Simulation summary

1. InGaS2 (P4/mmm, no. 123): SevenNet-l3i5 (machine-learned potential) cell volume 83.04 Å³, number of formula units Z 1
2. wurtsalt ZnZrN2: WC cell volume 48.16 Å³, number of atoms in the cell 4, volume per atom 12.04 Å³
3. FeNi2 (Cmcm, no. 63): EAM (force field) cell volume 126.1 Å³, number of formula units Z 4
4. Y2HfTiO7 (Cm, no. 8): GGA-PBE cell volume 346.4 Å³, number of atoms in the cell 22